Simulation summary

r2SCAN run on Sc2Pt3Si2 (Pbam) finished: R(450 nm) = 46 %, R(550 nm) = 51 %, R(633 nm) = 52 %, R(650 nm) = 51 %
r2SCAN run on Ba2In6Sn (P-3m1) finished: R(450 nm) = 64 %, R(550 nm) = 60 %, R(633 nm) = 66 %, R(650 nm) = 67 %
r2SCAN run on CaPdAgAu (I-4m2) finished: R(450 nm) = 43 %, R(550 nm) = 48 %, R(633 nm) = 58 %, R(650 nm) = 60 %
r2SCAN run on SrAl2Si2 (Pnma) finished: R(450 nm) = 57 %, R(550 nm) = 52 %, R(633 nm) = 51 %, R(650 nm) = 51 %
r2SCAN+rVV10 run on SbAs2P (R3m) finished: R(450 nm) = 60 %, R(550 nm) = 58 %, R(633 nm) = 58 %, R(650 nm) = 58 %
r2SCAN+rVV10 run on Hg2TeS (I-42d) finished: R(450 nm) = 32 %, R(550 nm) = 36 %, R(633 nm) = 35 %, R(650 nm) = 35 %
r2SCAN run on HfTiMnIn (P4mm) finished: R(450 nm) = 49 %, R(550 nm) = 49 %, R(633 nm) = 52 %, R(650 nm) = 51 %
r2SCAN run on V3CrMn2 (P4/mmm) finished: R(450 nm) = 53 %, R(550 nm) = 49 %, R(633 nm) = 48 %, R(650 nm) = 48 %
r2SCAN run on Sc4PSe3 (Cmmm) finished: R(450 nm) = 21 %, R(550 nm) = 18 %, R(633 nm) = 28 %, R(650 nm) = 32 %
r2SCAN run on Cr3Fe (Cmmm) finished: R(450 nm) = 50 %, R(550 nm) = 51 %, R(633 nm) = 51 %, R(650 nm) = 51 %
r2SCAN run on VW3Cr2B4 (Amm2) finished: R(450 nm) = 53 %, R(550 nm) = 55 %, R(633 nm) = 53 %, R(650 nm) = 55 %
r2SCAN+rVV10 run on VS2 (P63mc) finished: R(450 nm) = 31 %, R(550 nm) = 44 %, R(633 nm) = 44 %, R(650 nm) = 43 %
r2SCAN run on ScAgAuZn (F-43m) finished: R(450 nm) = 34 %, R(550 nm) = 47 %, R(633 nm) = 65 %, R(650 nm) = 69 %
r2SCAN run on Zr5CuZn4 (P4/mmm) finished: R(450 nm) = 52 %, R(550 nm) = 55 %, R(633 nm) = 55 %, R(650 nm) = 54 %
r2SCAN run on Zr4PdPt (P4/mcc) finished: R(450 nm) = 53 %, R(550 nm) = 59 %, R(633 nm) = 61 %, R(650 nm) = 61 %
r2SCAN run on YbGaAl (P63/mmc) finished: R(450 nm) = 52 %, R(550 nm) = 54 %, R(633 nm) = 54 %, R(650 nm) = 52 %
r2SCAN run on La2AgAuSn2 (P3m1) finished: R(450 nm) = 53 %, R(550 nm) = 51 %, R(633 nm) = 60 %, R(650 nm) = 61 %
r2SCAN run on HfRhPt4 (C2/m) finished: R(450 nm) = 55 %, R(550 nm) = 60 %, R(633 nm) = 66 %, R(650 nm) = 67 %
r2SCAN run on Ba2Zn3Al4Sn (P-4m2) finished: R(450 nm) = 59 %, R(550 nm) = 56 %, R(633 nm) = 56 %, R(650 nm) = 55 %
r2SCAN run on PdGa6 (Cmcm) finished: R(450 nm) = 75 %, R(550 nm) = 76 %, R(633 nm) = 77 %, R(650 nm) = 77 %
r2SCAN run on Y2Cu3Zn4 (Fmmm) finished: R(450 nm) = 69 %, R(550 nm) = 68 %, R(633 nm) = 70 %, R(650 nm) = 70 %
r2SCAN run on MgHf2Au6 (C2/m) finished: R(450 nm) = 48 %, R(550 nm) = 47 %, R(633 nm) = 47 %, R(650 nm) = 47 %
r2SCAN run on Zr6PtSe2 (P-62m) finished: R(450 nm) = 54 %, R(550 nm) = 60 %, R(633 nm) = 58 %, R(650 nm) = 59 %
r2SCAN run on ZrIn2Al (I-4m2) finished: R(450 nm) = 60 %, R(550 nm) = 56 %, R(633 nm) = 51 %, R(650 nm) = 50 %